First-principles data

BiNiIO₆ (P3̄1c), temperature: 300, mass of: Bi, mass: 45.0
functional: Boltzmann equation in r2SCAN+U, with Bi's mass set to 45
remark: without scattering by spins
κ_lat,b(300 K) from r²SCAN+U BTE calculations with the mass of one atomic species changed: 7.01 W/m·K
κ_ph ∥ c (300 K, phonon BTE, r2SCAN+U, mass of one atomic species changed): 5.27 W/m·K